LDA run on cadmium mercury zinc telluride (Cd4HgZnTe6) [R3], point defect Te_Cd^{0} (site 1 of 2), 24 atoms/cell finished: computed energy separation between the highest filled and lowest empty states = 0.087 eV
HSE06 run on Zn2Cd3S2Se3 [Cm], point defect As_Se (next to 1 Cd and 3 Zn), 1 out of 9 finished: computed energy separation between the highest filled and lowest empty states = 0.000 eV
optB88-vdW run on Sn4S6SeTe [R3m] finished: computed energy separation between the highest filled and lowest empty states = 0.124 eV
HISS run on Cu2SO5 [C2/m], Bi substituting for Cu (4-fold site), 25% Bi finished: computed energy separation between the highest filled and lowest empty states = 2.475 eV, net magnetic moment of the simulation cell (spin only) = 2 μB, maximum local spin moment = 0.786 μB
HSE06 run on Hg6CdSeTe6 [Imm2], point defect In_Hg (site 1 of 3), 1 out of 12 finished: computed energy separation between the highest filled and lowest empty states = 0.000 eV
HSE06 run on tetragonal perovskite strontium hafnate, point defect Ta_Hf, 25% Ta doping finished: computed energy separation between the highest filled and lowest empty states = 0.000 eV
rVV10 run on Ga3In9SbSe11 [P-62m], mid pair finished: computed energy separation between the highest filled and lowest empty states = 0.000 eV
rVV10 run on PbZnS2 [P3m1], Se substituting for S (site 4 of 4), 1 in 16 finished: computed energy separation between the highest filled and lowest empty states = 0.128 eV